Calculated properties

| Formula | Space group | Functional | Unit cell volume (10 atoms) [Å³] |
|---|---|---|---|
| orthorhombic Lu2Ni2Bi intermetallic | Cmmm, no. 65 | r²SCAN | 198.9 |